When the calcium zirconium titanium oxide Ca₂ZrTiO₆ (space group R3, No. 146) is calculated with r2SCAN (remark: with a line 88% as strong at 315 cm⁻¹), the frequency of the most intense Raman mode in the 120–400 cm⁻¹ range is 239 cm⁻¹.